First-principles data

GdLuO3 (#62)
functional: r²SCAN
volume of the unit cell (Z = 4): 253.6 Å³

CsCl-type TiZn
functional: GGA-PBE
conventional cell volume: 31.01 Å³
number of formula units Z: 1
volume per atom: 15.51 Å³

CrLi4NbO12W2 (#1)
functional: r2SCAN+U
volume of the conventional unit cell: 202.2 Å³
number of atoms in the cell: 20
volume per atom: 10.11 Å³

Ba3O8Sr (#71)
functional: SevenNet-l3i5+D3(BJ) (machine-learned potential)
volume of the conventional unit cell: 389.1 Å³
number of atoms in the cell: 24
volume per atom: 16.21 Å³

kyawthuite (bismuth antimonate)
functional: vdW-DF3-opt2
cell volume: 316.6 Å³
number of atoms in the cell: 24

S2Se5TeTi3W (#156)
functional: rVV10
unit cell volume (Z = 1): 268.6 Å³

Cu3Pd12Sb4 (#176)
functional: r²SCAN
cell volume: 596.2 Å³
number of atoms in the cell: 38

NbSiC2 (P3m1)
functional: rev-vdW-DF2
cell volume V: 99.25 Å³
number of formula units Z: 2

bismuthinite (bismuth(III) sulfide) (#62)
functional: rev-vdW-DF2
cell volume V: 499.3 Å³
number of formula units Z: 4

HfTa2C3 (P-3m1)
functional: r²SCAN
unit cell volume (Z = 2): 138.3 Å³

H3MnO4Tl (#5)
functional: r2SCAN+U+rVV10
unit cell volume (Z = 4): 393.5 Å³
volume per atom: 10.93 Å³

O9Sr3TiV2 (#164)
functional: PBE+U
volume of the conventional unit cell (30 atoms): 376.2 Å³
volume per atom: 12.54 Å³

F6K2LaNa (#124)
functional: HSE
unit cell volume: 368.7 Å³
number of formula units Z: 2

CoNi7 (#225)
functional: SevenNet-0 (machine-learned potential)
unit cell volume: 347.1 Å³
number of atoms in the cell: 32

Se8Si3Sn (#5)
functional: N12
volume of the conventional unit cell: 665.9 Å³
number of formula units Z: 2

Al2Ni3PdTi2 (#115)
functional: WC
cell volume V (Z = 1): 104.3 Å³
volume per atom: 13.04 Å³

GeSc2SiV2 (#107)
functional: GGA-PBEsol
unit cell volume: 196.5 Å³
number of atoms in the cell: 12
volume per atom: 16.37 Å³

CaSe2Zn (#31)
functional: r2SCAN+rVV10
volume of the conventional unit cell (8 atoms): 190.0 Å³

Ce2S6Zr (#164)
functional: GGA-PBEsol
unit cell volume (Z = 1): 193.4 Å³

Cl6NiRa (#166)
functional: r²SCAN
conventional cell volume (hexagonal axes, 24 atoms): 602.8 Å³
volume per atom: 25.12 Å³

manganese(II) nitrate (#205)
functional: r2SCAN+U
unit cell volume (Z = 4): 450.0 Å³
volume per atom: 12.50 Å³

Be2CGe2Th3 (#166)
functional: r²SCAN
unit cell volume (hexagonal axes): 468.0 Å³
number of atoms in the cell: 24

NaAg3H4 (Pmmm)
functional: GGA-PBE
volume of the unit cell (Z = 1): 90.43 Å³
volume per atom: 11.30 Å³

AgAs2GePSi (#1)
functional: HSE
conventional cell volume (Z = 1): 131.7 Å³

AuCu4Zr (#216)
functional: r²SCAN
volume of the conventional unit cell (Z = 4): 331.8 Å³

CdHgBiF (P-6m2)
functional: PBE+D3(BJ)
conventional cell volume (Z = 1): 116.5 Å³
volume per atom: 29.12 Å³

GeMn5 (#155)
functional: GGA-PBEsol
remark: not the ground state
volume of the unit cell (hexagonal axes): 195.8 Å³
number of formula units Z: 3
volume per atom: 10.88 Å³

Ra2GdCu2CoO7 (Pmmm)
functional: r2SCAN+U
unit cell volume: 183.8 Å³
number of atoms in the cell: 13

titania (#137)
functional: LDA
volume of the unit cell: 56.14 Å³
number of formula units Z: 2

AgSn4 (#139)
functional: GGA-PBEsol
volume of the unit cell (10 atoms): 243.3 Å³
volume per atom: 24.33 Å³

Bi2Ga4PSb (#121)
functional: r²SCAN
cell volume V: 445.4 Å³
number of formula units Z: 2
volume per atom: 27.84 Å³

LiScTe2 (Imm2)
functional: r²SCAN
unit cell volume: 414.4 Å³
number of formula units Z: 4
volume per atom: 25.90 Å³